* Ga2Ni2La [#70]: DFT (r2SCAN) principal component of the electric field gradient at the lanthanum site -4.50 ×10²¹ V/m², EFG asymmetry parameter η at the La site 0.91, La quadrupolar coupling magnitude 22.4 MHz, maximum lanthanum nuclear quadrupole resonance (NQR) frequency 4.37 MHz, principal component of the electric field gradient at the nickel site 4.16 ×10²¹ V/m², EFG asymmetry parameter η at the Ni site 0.90
* Tl5Se2Br [#140]: r2SCAN+rVV10 principal component of the electric field gradient at the selenium site 3.59 ×10²¹ V/m², EFG asymmetry parameter η at the Se site 0.23, principal component of the electric field gradient at the bromine site 3.83 ×10²¹ V/m², EFG asymmetry parameter η at the Br site 0.00, Br quadrupolar coupling magnitude 28.6 MHz, maximum bromine nuclear quadrupole resonance (NQR) frequency 14.3 MHz
* C9H10N2O4S [P21]: r2SCAN+rVV10 principal component of the electric field gradient at the sulfur site 15.9 ×10²¹ V/m², EFG asymmetry parameter η at the S site 0.48, S quadrupolar coupling magnitude 26.7 MHz, maximum sulfur nuclear quadrupole resonance (NQR) frequency 13.9 MHz
* AlCu2 [#63]: DFT (r2SCAN) principal component of the electric field gradient at the aluminum site -0.41 ×10²¹ V/m², EFG asymmetry parameter η at the Al site 0.94, Al quadrupolar coupling magnitude 1.46 MHz, maximum aluminum nuclear quadrupole resonance (NQR) frequency 0.389 MHz
* InZnLiCl6 [#163]: DFT (r2SCAN) principal component of the electric field gradient at the chlorine site -12.0 ×10²¹ V/m², EFG asymmetry parameter η at the Cl site 0.48, Cl quadrupolar coupling magnitude 23.7 MHz, maximum chlorine nuclear quadrupole resonance (NQR) frequency 12.3 MHz
* NiLaSi3 [#107]: DFT (r2SCAN) principal component of the electric field gradient at the lanthanum site 3.22 ×10²¹ V/m², EFG asymmetry parameter η at the La site 0.00, La quadrupolar coupling magnitude 16.1 MHz, maximum lanthanum nuclear quadrupole resonance (NQR) frequency 3.44 MHz, principal component of the electric field gradient at the nickel site -0.67 ×10²¹ V/m², EFG asymmetry parameter η at the Ni site 0.00
* Cu5P [#65]: DFT (r2SCAN) principal component of the electric field gradient at the phosphorus site 1.14 ×10²¹ V/m², EFG asymmetry parameter η at the P site 0.41
* SnMgN [#12]: r2SCAN+rVV10 principal component of the electric field gradient at the magnesium site 2.69 ×10²¹ V/m², EFG asymmetry parameter η at the Mg site 0.01, Mg quadrupolar coupling magnitude 13.0 MHz, maximum magnesium nuclear quadrupole resonance (NQR) frequency 3.89 MHz, principal component of the electric field gradient at the tin site -21.9 ×10²¹ V/m², EFG asymmetry parameter η at the Sn site 0.00
* V2CsP5O16 [#7]: r2SCAN+U principal component of the electric field gradient at the cesium site 5.07 ×10²¹ V/m², EFG asymmetry parameter η at the Cs site 0.63, Cs quadrupolar coupling magnitude 0.420 MHz, maximum cesium nuclear quadrupole resonance (NQR) frequency 0.086 MHz
* dolomite-type MgSnB2O6: DFT (r2SCAN) principal component of the electric field gradient at the boron site 2.81 ×10²¹ V/m², EFG asymmetry parameter η at the B site 0.00, B quadrupolar coupling magnitude 2.76 MHz, maximum boron nuclear quadrupole resonance (NQR) frequency 1.38 MHz, principal component of the electric field gradient at the oxygen site -8.17 ×10²¹ V/m², EFG asymmetry parameter η at the O site 0.76
* AlZnAu2 [#12]: DFT (r2SCAN) principal component of the electric field gradient at the zinc site -0.39 ×10²¹ V/m², EFG asymmetry parameter η at the Zn site 0.68, Zn quadrupolar coupling magnitude 1.14 MHz, maximum zinc nuclear quadrupole resonance (NQR) frequency 0.319 MHz, principal component of the electric field gradient at the aluminum site -0.27 ×10²¹ V/m², EFG asymmetry parameter η at the Al site 0.98
* Zn2FeHf8 [#12]: DFT (r2SCAN) principal component of the electric field gradient at the iron site 1.92 ×10²¹ V/m², EFG asymmetry parameter η at the Fe site 0.94, principal component of the electric field gradient at the zinc site 2.13 ×10²¹ V/m², EFG asymmetry parameter η at the Zn site 0.87, Zn quadrupolar coupling magnitude 6.27 MHz, maximum zinc nuclear quadrupole resonance (NQR) frequency 1.70 MHz